Simulation summary

Compound  Symmetry  Case  Theory  Remark  E$_{form}$ [eV atom⁻¹]  experimental value
Co$_2$WV$_3$Ge$_3$  Amm2  -  r²SCAN  -  -0.18  -
TiZn2Ga  P4/mmm  -  PET-OMat-S (machine-learned potential)  -  -0.34  -
ZrPt  Cmcm  -  rVV10  -  -1.07  formation enthalpy -190 kJ/mol, or -0.99 eV/atom
Cu2CdSiTeSe3  Cm  -  HSE06  -  -0.46  -
PdPt2Ag12Au21  P-1  -  r²SCAN  -  -0.07  -
MoV$_2$NbB$_4$  Amm2  -  r²SCAN  -  -0.78  -
aluminum antimonate  C2/m  -  LDA  doubtful: it includes the strain energy of another functional's geometry  -2.31  -
BiRhI6  C2  -  HSE06+D3(BJ)  -  -0.78  -
Pd$_2$NaCs$_3$H$_4$  Amm2  -  PBEsol  -  -0.19  -
Mn2Pd  Immm  -  r²SCAN  -  -0.35  -
C22H24Eu2O16  P-1  -  r²SCAN+rVV10  -  -0.79  -
Ni5Si  Cm  -  r²SCAN  -  -0.18  -
HfUCs$_2$S$_6$  R$\bar{3}$m  -  r²SCAN+rVV10  -  -1.62  -
MoCr2Mn2  I4/mmm  no spin  r²SCAN+rVV10  -  0.32  -
Mo$_6$ScAs$_2$Se$_6$  R$\bar{3}$  -  r²SCAN  -  -0.59  -
Al$_3$SbAs$_2$  P$\bar{3}$m1  -  LAK  -  0.01  -
CuPd$_2$Mg  P4/mmm  -  r²SCAN  -  -0.47  -
Ag$_4$Sr$_3$Si$_4$  Immm  -  r²SCAN  -  -0.34  -
CrHgCl$_3$  R$\bar{3}$  -  r²SCAN+U+rVV10  -  -1.06  -
GaZrGe  Cmcm  -  r²SCAN  -  -0.60  -
In$_9$Co$_4$Ti$_{11}$  Cmmm  -  r²SCAN  -  -0.28  -
Hf3Fe2Ni  I4/mmm  I4/mmm order with 67% unlike pairs  PBEsol  -  -0.35  -
Pt$_9$CrSc$_2$  P4/mmm  -  PET-OMat-S (machine-learned potential)  -  -0.77  -
ReNa$_2$F$_6$  P4$_2$/mnm  -  r²SCAN  -  -2.71  -